First-principles data

Calculations on α-Zn3P2 (space group P42/nmc) with BLYP yield a volume of the unit cell of 818.0 Å³ and a number of formula units Z of 8. With r2SCAN meta-GGA, we obtain for MgTe (space group Fm-3m) a cell volume (8 atoms) of 210.0 Å³. Calculations on Ir2PtNiSi4 (space group Pm) with PET-OMat-S (machine-learned potential) yield a volume of the conventional unit cell of 113.6 Å³ and a number of formula units Z of 1. With r2SCAN meta-GGA, we obtain for Lu6Mo2CrFe9 (space group P-3m1) a unit cell volume (Z = 1) of 296.5 Å³. With TM, we obtain for CsCd4Bi3 (space group P4/mmm) a volume of the unit cell (8 atoms) of 259.1 Å³. Calculations on UPS (space group I4/mmm) with MACE-MPA-0 (machine-learned potential) yield a unit cell volume of 221.2 Å³, a number of formula units Z of 4 and a volume per atom of 18.44 Å³. Calculations on MnThSe3 (space group Cmcm) with r2SCAN+rVV10 yield a volume of the conventional unit cell of 475.4 Å³ and a number of formula units Z of 4. With SevenNet-0 (machine-learned potential), we obtain for ScNi5 (space group P6/mmm) a unit cell volume (Z = 1) of 76.80 Å³. With GGA-PBEsol, we obtain for ordered Ga0.25Al0.75P0.75As0.25 (space group P3m1) a cell volume of 167.8 Å³ and a number of atoms in the cell of 8. With HSE06 hybrid DFT, we obtain for Ca2Rh2Ag (space group Immm) a unit-cell volume of 212.0 Å³ and a number of atoms in the cell of 10. Calculations on SrAuSn2 (space group Cmcm) with r2SCAN meta-GGA yield a unit-cell volume of 443.0 Å³ and a number of formula units Z of 4. With r2SCAN+rVV10, we obtain for Mg3Rh2Sb4 (space group P-3m1) a cell volume V (9 atoms) of 194.6 Å³.